TiVNi<sub>6</sub> [P-6m2] by r²SCAN + spin-orbit coupling => spin-only magnetisation 0.12 T
Y2MgVO6 [R-3] by r²SCAN + spin-orbit coupling => spin-only magnetisation 0.11 T
perovskite-type LaRh<sub>3</sub>B by r²SCAN + spin-orbit coupling => spin-only magnetisation 0.08 T
MnPt<sub>9</sub>Ga<sub>2</sub> [P4/mmm] by r²SCAN + spin-orbit coupling => spin-only magnetisation 0.30 T